Computed values

Within Boltzmann equation in r²SCAN+U, orthorhombic LiVSiO₄ (Pnma, orthorhombic) (temperature: 300) is found to have a mean width of the phonons, as a share of their frequency, in r2SCAN+U at 300 K of 2.2 % and a share of the lattice thermal conductivity that is tunnelling between modes in r2SCAN+U at 300 K of 8.05 %.

Within Boltzmann equation in r²SCAN+U, monoclinic Ti₂VO₄ (C2/c, monoclinic) (temperature: 300) is found to have a mean width of the phonons, as a share of their frequency, in r2SCAN+U at 300 K of 1.3 % and a share of the lattice thermal conductivity that is tunnelling between modes in r2SCAN+U at 300 K of 4.25 %.